Q: What does r2SCAN give for VFe3Pt4 in Pmma?
A: The hull distance is 27 meV/atom, the cohesive energy (E_coh) is 5.60 eV/atom, the DOS at EF is 0.59 per eV per atom, the bare electronic specific heat coefficient γ is 11.12 mJ/(mol K²), the crystallographic density Dx is 14.8 g/cm³ and the ΔEf with SOC is -0.411 eV/atom.

Task: estimate the PBEsol+DMFT result for CoCu8 in I4/mmm.
Answer: electronic specific-heat coefficient γ 47.691 mJ/(mol K²)

Q: What does r2SCAN give for Ti2Mo in I4/mmm?
A: The hull distance is 47 meV/atom, the cohesive energy (E_coh) is 5.04 eV/atom, the DOS at EF is 1.22 per eV per atom, the bare electronic specific heat coefficient γ is 8.61 mJ/(mol K²) and the crystallographic density Dx is 6.42 g/cm³.

Q: What does r2SCAN, harmonic, at constant volume give for LiBe4N3 in P21?
A: The CV(298 K) from r2SCAN harmonic phonons is 107.2 J/(mol K).

Q: What does r2SCAN+U give for MnIrO4 in P21/c?
A: The hull distance is 13 meV/atom, the DOS at EF is 0.08 per eV per atom, the bare electronic specific heat coefficient γ is 1.20 mJ/(mol K²), the crystallographic density Dx is 8.62 g/cm³ and the ΔEf with SOC is -1.443 eV/atom.

Task: estimate the r2SCAN+rVV10 result for In2AsP in P-4m2.
Answer: phonon entropy Sph(50 K) 21.2 J/(mol K), phonon entropy Sph(100 K) 53.2 J/(mol K), phonon entropy Sph(200 K) 104.4 J/(mol K), phonon entropy Sph(298 K) 140.0 J/(mol K), phonon entropy Sph(600 K) 206.8 J/(mol K) and phonon entropy Sph(1000 K) 257.2 J/(mol K)

Task: estimate the r2SCAN, quasi-harmonic to first order, at constant pressure, with the electrons' part, if any result for MgZn3Se4 in I-42m.
Answer: CP (r²SCAN, T = 300 K) 188.8 J/(mol K)

Q: What does r2SCAN give for YZn2 in Fd-3m?
A: The hull distance is 72 meV/atom, the cohesive energy (E_coh) is 2.74 eV/atom, the DOS at EF is 0.52 per eV per atom, the bare electronic specific heat coefficient γ is 3.66 mJ/(mol K²) and the crystallographic density Dx is 6.47 g/cm³.

Q: What does r2SCAN give for CaNi5P3 in Cmcm?
A: The hull distance is 0.0 meV/atom, the cohesive energy (E_coh) is 4.71 eV/atom, the DOS at EF is 0.45 per eV per atom, the bare electronic specific heat coefficient γ is 9.54 mJ/(mol K²) and the crystallographic density Dx is 6.06 g/cm³.

Task: estimate the PBEsol+DMFT result for L1₂-ordered Pd3Ag.
Answer: electronic specific-heat coefficient γ 11.860 mJ/(mol K²)

Q: What does r2SCAN give for CoNiP6 in C2/m?
A: The hull distance is 16 meV/atom, the cohesive energy (E_coh) is 4.12 eV/atom, the DOS at EF is 0.46 per eV per atom, the bare electronic specific heat coefficient γ is 8.64 mJ/(mol K²) and the crystallographic density Dx is 4.34 g/cm³.

Q: What does r2SCAN give for WNi9Sb2 in P4/mmm?
A: The hull distance is 68 meV/atom, the cohesive energy (E_coh) is 4.62 eV/atom, the DOS at EF is 0.84 per eV per atom, the bare electronic specific heat coefficient γ is 23.8 mJ/(mol K²), the crystallographic density Dx is 10.73 g/cm³ and the ΔEf with SOC is -0.040 eV/atom.

In experiments on YbC2 (I4/mmm), the density is 8.097 g/cm³ (X-ray) and the formation enthalpy is -17.9 kcal/mol, or -0.259 eV/atom (298.15 K).
Q: What does r2SCAN give for CaC2-type ytterbium dicarbide (YbC2)?
A: The hull distance is 3 meV/atom, the cohesive energy (E_coh) is 6.04 eV/atom, the DOS at EF is 1.06 per eV per atom, the bare electronic specific heat coefficient γ is 7.47 mJ/(mol K²), the crystallographic density Dx is 7.81 g/cm³ and the ΔEf with SOC is -0.310 eV/atom.

Task: estimate the r2SCAN result for CaMg2PtAl3Ge2 in Amm2.
Answer: hull distance 39 meV/atom, cohesive energy (E_coh) 3.91 eV/atom, DOS at EF 0.24 per eV per atom, bare electronic specific heat coefficient γ 5.13 mJ/(mol K²), crystallographic density Dx 5.13 g/cm³ and ΔEf with SOC -0.609 eV/atom

Q: What does r2SCAN give for ScNbGa in P4/nmm?
A: The hull distance is 0.0 meV/atom, the cohesive energy (E_coh) is 4.92 eV/atom, the DOS at EF is 0.35 per eV per atom, the bare electronic specific heat coefficient γ is 2.46 mJ/(mol K²) and the crystallographic density Dx is 5.93 g/cm³.

Q: What does r2SCAN, harmonic, at constant volume give for Cu2ScTe3 in C2/m?
A: The CV(298 K) from r2SCAN harmonic phonons is 144.0 J/(mol K).

Q: What does r2SCAN give for CuMg(SO4)2 in P21/c?
A: The phonon entropy Sph(50 K) is 12 J/(mol K), the phonon entropy Sph(100 K) is 48 J/(mol K), the phonon entropy Sph(200 K) is 126 J/(mol K), the phonon entropy Sph(298 K) is 193 J/(mol K), the phonon entropy Sph(600 K) is 352 J/(mol K) and the phonon entropy Sph(1000 K) is 490 J/(mol K).

Task: estimate the r2SCAN result for Rh3InPbS2 in R-3m.
Answer: hull distance 23 meV/atom, cohesive energy (E_coh) 4.47 eV/atom, DOS at EF 0.23 per eV per atom, bare electronic specific heat coefficient γ 3.78 mJ/(mol K²), crystallographic density Dx 8.97 g/cm³ and ΔEf with SOC -0.537 eV/atom

Task: estimate the r2SCAN result for Zr2Co3Ga5 in Ibam.
Answer: hull distance 51 meV/atom, cohesive energy (E_coh) 4.37 eV/atom, DOS at EF 0.31 per eV per atom, bare electronic specific heat coefficient γ 7.3 mJ/(mol K²) and crystallographic density Dx 7.85 g/cm³

Task: estimate the PBEsol+DMFT result for a film with its surfaces parallel to the (0001) planes of CoNi3Cu2 (about 12 Å thick, with Pt for the outermost Ni).
Answer: electronic specific-heat coefficient γ 74.52 mJ/(mol K²)

Task: estimate the r2SCAN result for HfTiN in Cmmm.
Answer: hull distance 19 meV/atom, cohesive energy (E_coh) 6.67 eV/atom, DOS at EF 0.42 per eV per atom, bare electronic specific heat coefficient γ 2.97 mJ/(mol K²), crystallographic density Dx 9.64 g/cm³ and ΔEf with SOC -1.394 eV/atom

Task: estimate the r2SCAN result for MgTiCo2 in Fm-3m.
Answer: hull distance 86 meV/atom, cohesive energy (E_coh) 4.08 eV/atom, DOS at EF 0.37 per eV per atom, bare electronic specific heat coefficient γ 3.52 mJ/(mol K²) and crystallographic density Dx 5.98 g/cm³

Q: What does r2SCAN give for a-ZrTaSi (atomic ratio Zr:Ta:Si = 55:25:20) (remark: a learned potential made the glass)?
A: The electronic density of states at the Fermi energy is 0.82 per eV per atom and the band-structure Sommerfeld coefficient γ_band is 2.3 ×10⁻⁴ k_B/K per atom.

Task: estimate the r2SCAN result for YPd3In2 in Pnma.
Answer: hull distance 0.0 meV/atom, cohesive energy (E_coh) 4.33 eV/atom, DOS at EF 0.36 per eV per atom, bare electronic specific heat coefficient γ 5.10 mJ/(mol K²) and crystallographic density Dx 9.25 g/cm³

Task: estimate the r2SCAN result for NbP2S8 in P-4n2.
Answer: CV at 50 K 50 J/(mol K), CV at 100 K 117 J/(mol K), CV at 200 K 195 J/(mol K), CV at 298 K 229 J/(mol K), CV at 600 K 261 J/(mol K) and CV at 1000 K 270 J/(mol K)

Q: What does r2SCAN give for Ca2Mg2GeSi in P4mm?
A: The phonon entropy Sph(50 K) is 12.0 J/(mol K), the phonon entropy Sph(100 K) is 52.2 J/(mol K), the phonon entropy Sph(200 K) is 127.8 J/(mol K), the phonon entropy Sph(298 K) is 181.2 J/(mol K), the phonon entropy Sph(600 K) is 281.4 J/(mol K) and the phonon entropy Sph(1000 K) is 357.0 J/(mol K).

Q: What does r2SCAN give for V8N in P42/mnm?
A: The hull distance is 0.0 meV/atom, the cohesive energy (E_coh) is 5.07 eV/atom, the DOS at EF is 0.95 per eV per atom, the bare electronic specific heat coefficient γ is 20.25 mJ/(mol K²) and the crystallographic density Dx is 6.28 g/cm³.

Q: What does r2SCAN+rVV10 give for Cu2MnSnTe3S in Cm?
A: The phonon entropy Sph(50 K) is 54.4 J/(mol K), the phonon entropy Sph(100 K) is 132.0 J/(mol K), the phonon entropy Sph(200 K) is 245.6 J/(mol K), the phonon entropy Sph(298 K) is 320.0 J/(mol K), the phonon entropy Sph(600 K) is 456.0 J/(mol K) and the phonon entropy Sph(1000 K) is 556.8 J/(mol K).

Task: estimate the r2SCAN result for Y2MgCu3Ga4 in P-4m2.
Answer: hull distance 49 meV/atom, cohesive energy (E_coh) 3.76 eV/atom, DOS at EF 0.45 per eV per atom, bare electronic specific heat coefficient γ 10.6 mJ/(mol K²) and crystallographic density Dx 6.30 g/cm³

Task: estimate the PBEsol+DMFT result for Sc3Ti3P2As3Sb in Cm.
Answer: electronic specific-heat coefficient γ 14.20 mJ/(mol K²)

Task: estimate the PBEsol+DMFT result for the (010) surface of La5CoAu2 in Pbam (18.6 Å film).
Answer: electronic specific-heat coefficient γ 20.144 mJ/(mol K²)

Task: estimate the PBEsol result for SnGeSi2O8 in Cmm2.
Answer: lowest zone-centre optic mode frequency (negative when imaginary) 164.6 cm-1, mean clamped-ion dielectric constant 3.991, mean coefficient of linear thermal expansion at T = 300 K 5.066 ppm/°C, thermodynamic Grüneisen parameter γth at 300 K 1.231, Cp (300 K) 198.2 J/(mol K) and entropy at 298.15 K 150.1 J/(mol K)